Computed values

Ir2CuAl4 (#166)
functional: DFT-PBEsol
elastic modulus C33: 269.7 GPa
elastic modulus C44: 59.97 GPa
Voigt-Reuss-Hill Poisson ratio ν_VRH: 0.313
longitudinal sound velocity vl (polycrystalline): 5.438 km s⁻¹
S-wave velocity of the polycrystalline material: 2.838 km s⁻¹
Debye temperature from elastic constants: 387.1 K

YMgCu4 (#216)
functional: DFT (r2SCAN)
one-dimensional r.m.s. amplitude of vibration of yttrium atoms at 0 K: 0.040 Å
one-dimensional r.m.s. amplitude of vibration of magnesium atoms at 0 K: 0.058 Å
one-dimensional r.m.s. amplitude of vibration of copper atoms at 0 K: 0.045 Å

Sc6CoSb2 (#189), (11-20) surface, Sc-terminated, with 2 Sc beneath and, on the other side, terminated by 2 Sc, with CoSb2 beneath
functional: DFT (r2SCAN)
averaged surface energy E_surf: 1.12 J/m^2
directionally averaged mean tensile surface stress f: 0.9 N/m

ScNi3CuB (P6/mmm)
functional: DFT (r2SCAN)
K0: 174 GPa

SrNb4O6 (#123)
functional: DFT (r2SCAN)
remark: metallic, and in good metals electrons carry most of the heat
ratio of bulk modulus to shear modulus: 1.78
longitudinal elastic wave velocity (vl): 7.37 km s⁻¹
transverse acoustic velocity: 4.17 km s⁻¹
Debye sound velocity vD: 4.64 km s⁻¹
Debye temperature: 591 K
minimum phonon thermal conductivity: 1.6 W/(m K)

Ca(OH)Br (#186)
functional: the Bethe-Salpeter equation (on r²SCAN's bands)
lowest singlet exciton binding energy from the Bethe–Salpeter equation: 0.525 eV
energy offset ΔE of the lowest optically bright exciton from the lowest singlet state: 0.000 meV
energy of the first non-dark singlet exciton relative to the lowest singlet: 0.000 meV

NbVF6 (#2)
functional: r²SCAN+U
Curie temperature TC: 45 K
magnetic ordering temperature in the mean-field approximation: 70 K
asymptotic Curie temperature: 38 K
total magnon bandwidth W_mag: 53 meV
spin-wave stiffness coefficient: 33 meV Å²
exchange stiffness constant: 0.46 pJ/m

Zr3Co2Ga4 (#174), neutral Ga-on-Co antisite (Ga_Co) (next to 3 Ga and 6 Zr), 27-atom simulation cell, with respect to the elemental phases
functional: r²SCAN+rVV10
remark: doubtful: it includes the strain energy of another functional's geometry
E_f: -0.55 eV

K4V2O7 (#12)
functional: hybrid DFT (HSE06)
calculated maximum bandgap in the neighbourhood of the Fermi energy: 5.202 eV
calculated E_LUMO − E_HOMO: 5.202 eV

NaSnP (#156)
functional: r²SCAN+rVV10
theoretical density: 3.77 g/cm3
energy above the convex hull of competing phases: 8 meV per atom
crystal binding energy relative to isolated atoms: 3.10 eV per atom

SrIrRhSe6 (#149)
functional: HISS
mean atomic volume: 23.0 Å³ per atom

CaAl2Si2O8 (#165)
functional: DFT (r2SCAN)
shortest Si–O bond length: 1.58 Å
shortest Al–O bond length: 1.70 Å
shortest Ca–O bond length: 2.42 Å

Nb4C3S (#194)
functional: DFT (r2SCAN)
niobium 4d occupation number per atom: 4.0
centre of gravity of the occupied Nb 4d states with respect to the Fermi energy: -4.33 eV
carbon 2p occupation number per atom: 3.2
centre of gravity of the occupied C 2p states with respect to the Fermi energy: -4.69 eV
sulfur 3p occupation number per atom: 4.5
centre of gravity of the occupied S 3p states with respect to the Fermi energy: -5.73 eV

KNa2BO3 (#59), F at the O position (F_O), 2b site (0.25, 0.75, 0.96), under growth conditions most favorable to the defect
functional: r²SCAN with HSE06 band edges
formation energy (EF = Eg/2): 0.77 eV

La10In3Sn3 (#189)
functional: DFT (r2SCAN)
lanthanum 5d occupation number per atom: 2.0
centre of gravity of the occupied La 5d states with respect to the Fermi energy: -1.27 eV
lanthanum 4f occupation number per atom: 0.1
centre of gravity of the occupied La 4f states with respect to the Fermi energy: -0.83 eV
indium 5s occupation number per atom: 1.2
centre of gravity of the occupied In 5s states with respect to the Fermi energy: -5.06 eV

hexagonal PtSn(10-10) deposited on tetragonal ZnCN2(110)
functional: r²SCAN+rVV10
remark: this method failed a lab check: work of separation
work of separation per unit area: 0.613 J/m^2